{"compound": "C13H8CuN7S", "space_group": "P2_1/m", "method": "r2SCAN+rVV10", "interlayer binding energy without relaxation of the isolated layer [meV/Å^2]": 29.5, "interlayer distance in the bulk crystal [Å]": 6.20, "d_min (interlayer, atom to atom) [Å]": 2.57}